Calculations on NdPd2As2 (space group I4/mmm) with r2SCAN yield a crystallographic density D_x of 8.83 g/cm^3, an energy above the convex hull of competing phases of 36 meV atom⁻¹ and a total DOS at the Fermi energy of 0.28 per eV per atom.
With r2SCAN, we obtain for Pt5Ga3 (space group Pmmm) a crystallographic density D_x of 16.49 g/cm^3, an atomization energy per atom of 5.13 eV per atom and a total DOS at the Fermi energy of 0.242 per eV per atom.
With r2SCAN, we obtain for Au4TeO5 (space group I4mm) a crystallographic density D_x of 10.63 g/cm^3, an average nearest-neighbor distance ⟨d_NN⟩ of 2.002 Å, a unit cell dimension a of 7.014 Å, a c of 6.324 Å and a mean distance d_avg of the 6 nearest atoms from the Au site of 2.570 Å.
Calculations on LiTiVC14S4 (space group P1) with r2SCAN yield a crystallographic density D_x of 2.60 g/cm^3, an energy above the convex hull of competing phases of 39 meV atom⁻¹, an atomization energy per atom of 6.60 eV per atom and a total DOS at the Fermi energy of 0.12 per eV per atom.